Calculated properties

Hf2B2C [P63/mmc] was studied in r²SCAN, where its cell volume per atom equals 10.9 Å³/atom.
a RbH (110)/MgAl2O4 (100) junction, fit 3 was studied in r2SCAN+rVV10 with HSE06 band edges, where its VBO (RbH relative to MgAl2O4) equals 2.56 eV and its CBO (RbH relative to MgAl2O4) equals -0.809 eV.
Within r²SCAN, SrSnTeO6 [P-31c] is found to have an elastic shear modulus of 48.2 GPa, an elastic modulus of 124 GPa, a ν of 0.29, a density ρ of 5.43 g/cm^3, a bulk modulus of elasticity of 88.2 GPa and a universal anisotropy index (5G_V/GR + KV/KR − 6) of 1.1.
cubic Ca3AgO4 [Pm-3m] was studied in r²SCAN, where its formation energy per atom equals -2.48 eV per atom.
The Se_i defect in cubic Mg3ZnSe4 [P-43m] was studied in r2SCAN+rVV10 with HSE06 band edges, where its transition level ε(2+/1+) measured from the VBM equals 0.06 eV, its transition level ε(2+/1+) measured down from the CBM equals 3.18 eV, its transition level ε(1+/0) measured from the VBM equals 0.47 eV, its transition level ε(1+/0) measured down from the CBM equals 2.78 eV, its transition level ε(0/2-) measured from the VBM equals 2.60 eV and its transition level ε(0/2-) measured down from the CBM equals 0.65 eV.
Within r2SCAN with HSE06 band edges, the O_P defect in monoclinic Be2Ge2AsP3 [C2] (2b site (0, 0.78, 0.5), under growth conditions most favorable to the defect) is found to have an energy of formation for net charge +1 with the electron chemical potential at the VBM of 3.42 eV, an energy of formation for net charge 0 with the electron chemical potential at the VBM of 3.66 eV, an energy of formation for net charge -1 with the electron chemical potential at the VBM of 4.53 eV, an energy of formation for net charge -2 with the electron chemical potential at the VBM of 6.19 eV and an energy of formation for net charge -3 with the electron chemical potential at the VBM of 8.00 eV.
Within r2SCAN+rVV10, tetragonal AgCuInGaTe4 [I-4] is found to have a n(Ag 4d) per atom summed over filled states of 9.9, a VBM-referenced center of mass of the occupied Ag 4d partial DOS of -4.14 eV, a n(Cu 3d) per atom summed over filled states of 9.8, a VBM-referenced center of mass of the occupied Cu 3d partial DOS of -2.20 eV, a n(In 5s) per atom summed over filled states of 1.2 and a VBM-referenced center of mass of the occupied In 5s partial DOS of -6.36 eV.
Within linear response in r2SCAN, TiCu5 [F-43m] is found to have an electron-phonon mass enhancement parameter λ of 0.81.
chalcopyrite lithium aluminum telluride (temperature: 300, mass of: Li, mass: 63.5) was studied in Boltzmann equation in r2SCAN+rVV10, with Li's mass set to 63.5, where its Tr(κph)/3 at T = 300 K from the phonon Boltzmann equation at the r2SCAN level, with one atomic species assigned a different mass equals 3.68 W/m-K, its r2SCAN Boltzmann-transport lattice thermal conductivity κl along the best-conducting direction at 300 K after mass substitution on one element equals 4.12 W/m-K, its lattice thermal conductivity along the least conductive direction at 300 K (BTE, r2SCAN, one element's atomic mass modified) equals 3.45 W/m-K, its ratio of κph along the most conductive direction to that along the least conductive at 300 K with one element assigned a different mass (Boltzmann transport, r²SCAN meta-GGA) equals 1.19, its direction-averaged κL at 300 K without isotope scattering (r2SCAN phonon BTE, modified atomic mass for one element) equals 3.75 W/m-K and its mean fractional linewidth ⟨Γ/ω⟩ at T = 300 K from the phonon BTE (r2SCAN, one element assigned a different mass) equals 1.16 %.
The (001) surface of monoclinic RuSeTe [P21/c] (12.3-Å-thick slab) was studied in optB86b-vdW (remark: doubtful: it includes the strain energy of another functional's geometry), where its surface energy σ equals 1.02 J m⁻².
Within r2SCAN shifted to the HSE06 gap, monoclinic K5U2O4F9 [C2/c] is found to have a refractive index in the long-wavelength limit of 1.56, an electronic dielectric constant of 2.42, an optical constant n at 589 nm of 1.57, a birefringence in the long-wavelength limit of 0.109, a double refraction for 589 nm light of 0.111 and a reciprocal dispersive power of 55. As measured, K5U2O4F9 (phase not stated) has a refractive index of 1.491 (at 589 nm, middle principal value).
Within r²SCAN, orthorhombic Ca5Ge2P6 [Pbam] (temp. 600 K) is found to have a frequency ω at which the normalized cumulative κL reaches 50% of 67 cm⁻¹ and a frequency ω at which the normalized cumulative κL reaches 90% of 160 cm⁻¹.
Within r²SCAN, orthorhombic YInSi [Cmcm] is found to have a n(Y 4d) per atom summed over filled states of 2.2, a barycentre of the filled part of the Y 4d band referenced to the Fermi energy of -2.41 eV, a n(In 5s) per atom summed over filled states of 1.2, a barycentre of the filled part of the In 5s band referenced to the Fermi energy of -5.23 eV, a n(In 5p) per atom summed over filled states of 2.0 and a barycentre of the filled part of the In 5p band referenced to the Fermi energy of -3.04 eV.
Hf4InAlC2 [P-6m2] was studied in r²SCAN, where its elastic tensor component C11 equals 302 GPa, its elastic tensor component C12 equals 67.7 GPa, its elastic tensor component C13 equals 67.7 GPa, its elastic tensor component C33 equals 268 GPa and its elastic tensor component C44 equals 99.4 GPa.
Within r²SCAN, chalcopyrite zinc germanium arsenide [I-42d] is found to have a slope of Eg(T) at 300 K from lattice expansion alone of -0.15 meV/K, a zero-point lattice expansion (ZPLE) contribution to the band gap ZPR of -29 meV and a band gap shift at 300 K due to zero-point and thermal lattice expansion of -56 meV.
P-type carriers in tetragonal Zn2OSe [I-42d] was studied in r2SCAN + SOC (remark: The undoped crystal's own electrons and holes change the coefficient by 10 μV/K or more up to 10¹⁸ per cm³ at 900 K, and the second set's often at heavier doping and lower temperature too. Those values hang on the gap, and on giving electrons and holes the same relaxation time. r2SCAN usually makes a gap too narrow. HSE06 gives these bands a gap of 1.80 eV), where its Seebeck coefficient α for a doping density of 1e+18/cm³ at 300 K equals 649 uV/K, its Seebeck coefficient α for a doping density of 1e+19/cm³ at 300 K equals 452 uV/K, its Seebeck coefficient α for a doping density of 1e+20/cm³ at 300 K equals 260 uV/K and its Seebeck coefficient α for a doping density of 1e+21/cm³ at 300 K equals 102 uV/K.
orthorhombic MnCo2Ni5 [Fmm2] was studied in r2SCAN + SOC, where its orbital moment μL of Co for b-axis magnetisation equals 0.077 μ_B and its orbital contribution to the Co magnetic moment with spins oriented along the c axis equals 0.073 μ_B.
monoclinic RbAgSb2S4 [C2/c] was studied in r2SCAN+rVV10, where its formation energy per atom equals -0.56 eV per atom.
Within SCAN, gallium antimonide is found to have an ωTO(Γ) of 223 cm⁻¹. In experiments on it, the zone-centre TO phonon is 231 cm⁻¹ (zincblende, single crystal, 300 K, Raman scattering).
Within r2SCAN+rVV10, the NbRu (111)/CoGa3 (111) interface is found to have a W_sep of 4.37 J m⁻², a shortest nearest-neighbour distance across the interface of 2.47 Å and a Φ(NbRu) − Φ(CoGa3) of 0.11 eV.
Within r2SCAN+rVV10, Ba2CeSnS6 [P21/c] is found to have a formation energy relative to the convex hull of 45 meV per atom, an E_coh of 4.85 eV per atom, a density ρ of 4.56 g/cm^3 and a SOC-corrected formation energy of -1.776 eV per atom.
Pb on Bi's site in CaBi2Ta2O9 [Cmc21] was studied in HSE, where its transition level ε(1+/1-) measured from the VBM equals 1.25 eV and its transition level ε(1+/1-) measured down from the CBM equals 3.00 eV.
Within r²SCAN, monoclinic Rb5Hf2F13 [C2/m] is found to have a SOC-corrected cohesive energy of 4.98 eV per atom.
Within GGA-PBEsol, rhombohedral HgIn4P4Se [R3m] is found to have a lowest zone-center optical phonon frequency (negative if imaginary) of 22.44 cm⁻¹.
amorphous Ti55Bi45 oxide was studied in r2SCAN+rVV10 (remark: a learned potential made the glass), where its phonon heat capacity Cv(100 K) in the harmonic approximation equals 0.163 kJ/(kg K), its phonon heat capacity Cv(150 K) in the harmonic approximation equals 0.236 kJ/(kg K), its phonon heat capacity Cv(200 K) in the harmonic approximation equals 0.292 kJ/(kg K), its phonon heat capacity Cv(250 K) in the harmonic approximation equals 0.333 kJ/(kg K), its phonon heat capacity Cv(300 K) in the harmonic approximation equals 0.362 kJ/(kg K) and its phonon heat capacity Cv(400 K) in the harmonic approximation equals 0.399 kJ/(kg K).
rhombohedral MgAlInHfO6 [R3] was studied in HSE, where its cell volume per atom equals 10.9 Å³/atom.
cubic Zn6In2N [Fm-3m] was studied in HSE (remark: without LO-TO splitting), where its ω_max(Γ) equals 240 cm⁻¹.
cubic GdV2Al20 [Fd-3m] was studied in r²SCAN, where its elastic shear modulus equals 65.6 GPa, its elastic modulus equals 162 GPa, its ν equals 0.23, its density ρ equals 3.55 g/cm^3, its bulk modulus of elasticity equals 101 GPa and its universal anisotropy index (5G_V/GR + KV/KR − 6) equals 0.05.
trigonal CeYGeCl2 [P3m1] was studied in r2SCAN+rVV10, where its hole effective mass mh* in the (001) plane equals 34 mₑ.
Within r²SCAN, Ni2ZrTiO6 [R3] is found to have a cell volume per atom of 10.6 Å³/atom.
Within r2SCAN+rVV10, Tl3NpTi2Te6 [C2/m] is found to have a Ti-site Vzz of 6.14 ×10²¹ V/m², a η of the EFG at Ti of 0.03, an absolute value of eQV_zz/h at the titanium nucleus of 36.7 MHz and a highest NQR transition frequency for Ti of 7.86 MHz.
K2AgSrCl5 [Cmc21] was studied in HSE, where its calculated minimum direct energy gap equals 4.55 eV and its calculated electronic band gap Eg with SOC included equals 4.49 eV.